Simulation summary

compound & symmetry & functional & average Cs Bader charge [e] & average K Bader charge [e] & average I Bader charge [e] \\
\hline
rhombohedral cesium potassium iodide Cs₅K₃I₈ & #166 & r2SCAN+rVV10 & 0.81 & 0.84 & -0.82 \\